We ran LDA on I$_2$LiO$_4$Sb$_3$ (Amm2, orthorhombic) and found that its theoretical minimum direct band gap is 1.780 eV.
When As$_2$BaGe (I$\bar{4}$2d, tetragonal) is calculated with r²SCAN, the theoretical minimum direct band gap is 0.872 eV.
We ran HSE06 on AsIn$_2$P (P$\bar{4}$m2, tetragonal) and found that its theoretical minimum direct band gap is 0.634 eV.
We ran mTASK on Mg$_2$N$_4$SiSn (I$\bar{4}$2m, tetragonal) (uniaxially strained by -3% along [100]) and found that its theoretical minimum direct band gap is 3.161 eV.
When the rubidium zinc tin telluride Rb$_2$ZnSnTe$_4$ (I$\bar{4}$2m, tetragonal) (uniaxially strained by -1.5% along [001]) is calculated with HSE06, the theoretical minimum direct band gap is 1.930 eV, the hole eff. mass (directional harmonic avg.) is 0.677 mₑ, the strain energy E$_s$ is 1.267 meV/atom and the uniaxial stress (tension positive) is -0.714 GPa.
When the strontium bismuth oxide SrBi$_2$O$_4$ (C2/m, monoclinic) (-3% biaxial strain parallel to (100), zero out-of-plane strain) is calculated with rMS-RPBEl, the theoretical minimum direct band gap is 3.001 eV.
We ran SCAN0 on the calcium hafnium oxide Ca$_4$Hf$_3$O$_{10}$ (I4/mmm, tetragonal) and found that its theoretical minimum direct band gap is 6.676 eV.
We ran HSE06 on Lu$_3$N$_5$O$_2$Ta$_2$ (I4/mmm, tetragonal) and found that its theoretical minimum direct band gap is 1.421 eV.